SnSiO4 (Cmmm)
functional: MACE-MPA-0 (machine-learned potential)
unit cell volume: 122.6 Å³
number of formula units Z: 2
volume per atom: 10.21 Å³

fcc palladium
functional: DFT-PBEsol
unit cell volume (4 atoms): 58.44 Å³

Zr3O7 (Pc)
functional: r2SCAN+rVV10
unit cell volume: 963.2 Å³
number of formula units Z: 8

rutile HfO2 (P42/mnm)
functional: PET-OMat-S (machine-learned potential)
unit cell volume: 76.18 Å³
number of formula units Z: 2
volume per atom: 12.70 Å³

Cu2KIBr2 (P-4m2)
functional: DFT-r2SCAN
unit cell volume (6 atoms): 163.4 Å³

Li2MnVO4 (Pc)
functional: r2SCAN+U
unit cell volume (Z = 2): 181.1 Å³

BaS2O6 (R3)
functional: rVV10
unit cell volume (hexagonal axes): 530.1 Å³
number of formula units Z: 3

Al3GaO6 (Pna21)
functional: DFT-r2SCAN
unit cell volume: 368.4 Å³
number of formula units Z: 4
volume per atom: 9.210 Å³

In3AlN4 (P3m1)
functional: GFN1-xTB (tight binding)
unit cell volume: 129.0 Å³
number of atoms in the cell: 8
volume per atom: 16.12 Å³

ordered Sc0.8Ga0.2N (Immm)
functional: DFT (LDA)
unit cell volume (20 atoms): 211.4 Å³
volume per atom: 10.57 Å³

ordered Ti2CS0.5Se0.5 (P-6m2)
functional: MACE-MPA-0 (machine-learned potential)
unit cell volume: 104.2 Å³
number of atoms in the cell: 8

TiHf2S5Se (Cm)
functional: rVV10
unit cell volume (18 atoms): 400.4 Å³
volume per atom: 22.25 Å³

Y2Ru3Ga (P63/mmc)
functional: DFT-r2SCAN
unit cell volume (Z = 2): 215.9 Å³

AlGaInSb3 (P3m1)
functional: PET-MAD-S 1.6+D3(BJ) (machine-learned potential)
unit cell volume (6 atoms): 183.5 Å³

IrRuLaP2 (I-4m2)
functional: DFT-PBEsol
unit cell volume: 174.4 Å³
number of atoms in the cell: 10

HfBe2 (P6/mmm)
functional: DFT-PBEsol
unit cell volume (Z = 1): 38.50 Å³
volume per atom: 12.83 Å³